Calculated properties

Within r2SCAN meta-GGA, Hf$_{2}$Ni$_{2}$Ag [P4/mbm] is found to have a mean Bader charge (Hf) of 1.59 e, a mean Bader charge (Ni) of -1.23 e and a mean Bader charge (Ag) of -0.73 e.

Within r2SCAN meta-GGA, LaPt2Al4Si [P4/nmm] is found to have a mean Bader charge (La) of 1.58 e, a mean Bader charge (Pt) of -3.64 e, a mean Bader charge (Al) of 1.84 e and a mean Bader charge (Si) of -1.66 e.

NbPt8Ga2 [C2/m] was studied in r2SCAN meta-GGA, where its mean Bader charge (Nb) equals 1.75 e, its mean Bader charge (Pt) equals -0.45 e and its mean Bader charge (Ga) equals 0.93 e.

Within r2SCAN meta-GGA, Fe2PdPt4Cu [P4mm] is found to have a mean Bader charge (Fe) of 0.82 e, a mean Bader charge (Pd) of 0.09 e, a mean Bader charge (Pt) of -0.53 e and a mean Bader charge (Cu) of 0.39 e.

Within r2SCAN meta-GGA, LaMgCu4 [F-43m] is found to have a mean Bader charge (La) of 1.22 e, a mean Bader charge (Mg) of 1.47 e and a mean Bader charge (Cu) of -0.67 e.

MnRhS$_{4}$ [P2$_{1}$/c] was studied in r2SCAN meta-GGA, where its mean Bader charge (Mn) equals 0.91 e, its mean Bader charge (Rh) equals 0.54 e and its mean Bader charge (S) equals -0.36 e.

FrAcO$_{2}$ [P6$_{3}$/mmc] was studied in r2SCAN meta-GGA, where its mean Bader charge (Fr) equals 0.79 e, its mean Bader charge (Ac) equals 2.18 e and its mean Bader charge (O) equals -1.49 e.

Within r2SCAN meta-GGA, DyIrIn [P$\bar{6}$2m] is found to have a mean Bader charge (Dy) of 1.60 e, a mean Bader charge (Ir) of -1.79 e and a mean Bader charge (In) of 0.19 e.

Ti$_{5}$Te [P$\bar{6}$2m] was studied in r2SCAN meta-GGA, where its mean Bader charge (Ti) equals 0.32 e and its mean Bader charge (Te) equals -1.59 e.

Sr2InBi4 [P-4m2] was studied in r²SCAN+rVV10, where its mean Bader charge (Sr) equals 1.38 e, its mean Bader charge (In) equals 0.23 e and its mean Bader charge (Bi) equals -0.75 e.

Within r²SCAN+rVV10, Sc$_{3}$SBr$_{7}$ [P3m1] is found to have a mean Bader charge (Sc) of 1.90 e, a mean Bader charge (S) of -1.14 e and a mean Bader charge (Br) of -0.65 e.

Mo$_{4}$O$_{11}$ [Cc] was studied in r²SCAN+U, where its mean Bader charge (Mo) equals 2.78 e.

Within r2SCAN meta-GGA, Ba$_{2}$Mg$_{6}$In$_{3}$ [P$\bar{6}$2m] is found to have a mean Bader charge (Ba) of 1.21 e, a mean Bader charge (Mg) of 0.88 e and a mean Bader charge (In) of -2.56 e.

LiSb$_{3}$O$_{4}$I$_{2}$ [Amm2] was studied in r2SCAN meta-GGA, where its mean Bader charge (Li) equals 0.92 e, its mean Bader charge (Sb) equals 1.85 e, its mean Bader charge (O) equals -1.32 e and its mean Bader charge (I) equals -0.59 e.

Within r2SCAN meta-GGA, CaAl$_{2}$SiO$_{6}$ [P2$_{1}$/c] is found to have a mean Bader charge (Ca) of 1.61 e, a mean Bader charge (Al) of 2.58 e, a mean Bader charge (Si) of 3.33 e and a mean Bader charge (O) of -1.68 e.

C$_{14}$H$_{13}$NOS [P2$_{1}$] was studied in r²SCAN+rVV10, where its mean Bader charge (C) equals 0.12 e, its mean Bader charge (H) equals 0.06 e, its mean Bader charge (O) equals -1.06 e, its mean Bader charge (N) equals -1.32 e and its mean Bader charge (S) equals -0.01 e.

Within r2SCAN meta-GGA, InSn3 [P21/m] is found to have a mean Bader charge (In) of 0.17 e and a mean Bader charge (Sn) of -0.06 e.

Within r2SCAN meta-GGA, Au$_{6}$Zn [P4/mmm] is found to have a mean Bader charge (Au) of -0.12 e and a mean Bader charge (Zn) of 0.73 e.

LaGeN2 [C2/c] was studied in r2SCAN meta-GGA, where its mean Bader charge (La) equals 1.93 e, its mean Bader charge (Ge) equals 1.43 e and its mean Bader charge (N) equals -1.68 e.

LaO [Fddd] was studied in r²SCAN+rVV10, where its mean Bader charge (La) equals 1.42 e and its mean Bader charge (O) equals -1.42 e.

Within r²SCAN+U+rVV10, K2MoCl6 [C2/m] is found to have a mean Bader charge (K) of 0.88 e, a mean Bader charge (Mo) of 2.00 e and a mean Bader charge (Cl) of -0.63 e.

Within r2SCAN meta-GGA, AlPu3S6 [Cmc21] is found to have a mean Bader charge (Al) of 2.34 e, a mean Bader charge (Pu) of 1.86 e and a mean Bader charge (S) of -1.32 e.

MoPt2 [Cmcm] was studied in r2SCAN meta-GGA, where its mean Bader charge (Mo) equals 1.10 e and its mean Bader charge (Pt) equals -0.55 e.

ScMg$_{3}$Au$_{2}$ [Pmc2$_{1}$] was studied in r2SCAN meta-GGA, where its mean Bader charge (Sc) equals 1.57 e, its mean Bader charge (Mg) equals 1.50 e and its mean Bader charge (Au) equals -3.04 e.